Computed values

Crystal & Symmetry & Case & Method & Total magnetic moment per atom [μ_B/atom] \\
\hline
K2TlMnBr6 & P-1 & - & r2SCAN+U+rVV10 & 0.0 \\
monoclinic VS₂Br₂ & C2/m & - & r2SCAN+rVV10 & 0.0 \\
trigonal VNb₂Ba₃O₉ & P3̄m1 & - & r2SCAN+U & 0.0 \\
monoclinic SrFe₃O₁₃P₃ & P2₁/m & - & r2SCAN+U & 0.2 \\
monoclinic Pd₆Ni₂Mo & C2/m & - & DFT-r2SCAN & 0.0 \\
trigonal dichromium triselenide & P3̄1c & - & DFT-r2SCAN & 1.2 \\
orthorhombic MnRbCs₂O₄ & Imm2 & (100) surface plane, 15.7-Å-thick slab & HISS & 0.2 \\
hexagonal Co₃Ta₂Ge & P6₃/mmc & - & DFT-r2SCAN & 0.0 \\
rhombohedral UHSe₂ & R3m & - & r2SCAN+rVV10 & 0.0 \\
Sc2FeRuCo4C2 & I4/mmm & - & DFT-r2SCAN & 0.4 \\
monoclinic Zn₉Co₃Sc & C2/m & - & DFT-r2SCAN & 0.3 \\
Y2CdGe2 & P4/mbm & - & DFT-r2SCAN & 0.0 \\
tetragonal Pa₃Y₂C₇ & I4/mmm & - & DFT-r2SCAN & 0.0 \\
monoclinic Zr₂Se₂S & C2/m & - & DFT-r2SCAN & 0.0 \\
cubic SnCu₆O₈ & Fm3̄m & - & r2SCAN+U & 0.0 \\
orthorhombic Zn₁₇Cd₁₈BaSe₃₆ & Fmm2 & - & HSEsol & 0.0 \\